Calculated properties

compound	space group	method	electron effective mass [m_e]
triclinic C$_{22}$H$_{44}$N$_{2}$O$_{4}$	P$\bar{1}$	r2SCAN+rVV10	3.40